## CsKZn₂Bi₂ [No. 164]
PBEsol results
enthalpy of formation: -0.26 eV per atom

## Li₂CaCeCl₈ [No. 2]
HSE06 results
calculated min. direct gap: 2.77 eV
calculated electronic band gap E_g with SOC included: 2.66 eV

## BaPuBr6 [R-3]
r²SCAN+U results
average volume per atom: 38.7 A^3/atom

## FrPbAt₃ [No. 167]
HSE06 results
remark: without spin-orbit coupling
calculated band-gap energy: 1.69 eV

## Sr₃Sn₄Sb [No. 140]
r2SCAN results
ħω_p (intraband, unscreened): 2.07 eV
minimum Drude plasma frequency over polarization directions: 1.86 eV
first (lowest) plasmon energy: 12.35 eV
−Re(ε)/Im(ε) at a wavelength of 633 nm: 0.03
solar absorptance α_s (opaque): 48 %
luminous transmittance of a 10 nm thick film: 26 %

## B3 magnesium sulphide
r2SCAN results
elastic stiffness C11: 75.0 GPa
elastic stiffness C12: 52.1 GPa
elastic stiffness C44: 32.0 GPa

## Ni₆InAs [No. 123]
r2SCAN results
K_0: 191 GPa

## K₃ZnH₅ [No. 140]
r2SCAN results
high-frequency dielectric constant: 2.83
ε_0 − ε_∞: 4.96
refractive index: 1.68
birefringence: 0.018
reflectance R (hν < E_g): 0.065
electronic dipole polarizability: 14.0 Å³ per formula unit